First-principles data

Formula; Space group; Functional; Unscreened intraband plasma energy [eV]; Smallest eigenvalue of the unscreened plasma frequency tensor [eV]; ħω of the lowest plasmon [eV]; Solar-weighted absorptance of an optically thick sample [%]; T_lum (film thickness 10 nm) [%]; Energy width ΔE of the hyperbolic window [eV]
Y6SnS5; C2/m; DFT (r2SCAN); 3.94; 3.73; 17.30; 47; 53; 0.00